Q: What does DFT-r2SCAN give for Li3GdS3 [P-31m]?
A: The magnetic moment is 0.00 μB per formula unit.

Q: What does DFT-r2SCAN give for NiCuSb2 [P-3m1]?
A: The magnetic moment is 0.00 μB per formula unit.

Task: estimate the MS-PBEl result for RuAg2Cu3 [P3m1] (remark: another spin order may be lower).
Answer: magnetic moment 0.83 μB per formula unit

Task: estimate the r2SCAN+rVV10 result for InGe2As3Te [Cm].
Answer: magnetic moment 0.00 μB per formula unit

Q: What does DFT-HSE06 give for SrLuFe2O5 [P4/mmm] (remark: another spin order may be lower)?
A: The magnetic moment is 9.0 μB per formula unit.

Q: What does DFT-r2SCAN give for Ba3Ta3O6(BO3)2 [P-62m]?
A: The magnetic moment is 0.00 μB per formula unit.

Q: What does DFT-r2SCAN give for Li7TaO6 [R3]?
A: The magnetic moment is 0.00 μB per formula unit.

Q: What does DFT-r2SCAN give for Li2CuSi2 [I41/amd]?
A: The magnetic moment is 0.00 μB per formula unit.

Task: estimate the r2SCAN+rVV10 result for double perovskite Cs2NaScF6.
Answer: magnetic moment 0.00 μB per formula unit

Task: estimate the DFT-PBE result for Nb2WCrN4 [Amm2] (remark: another spin order may be lower).
Answer: magnetic moment 1.54 μB per formula unit

Task: estimate the DFT-r2SCAN result for Ti3MnPt12 [Im-3m] (remark: another spin order may be lower).
Answer: magnetic moment 5.23 μB per formula unit

Task: estimate the DFT-PBE result for Ti3RuNi2As3 [Amm2].
Answer: magnetic moment 0.00 μB per formula unit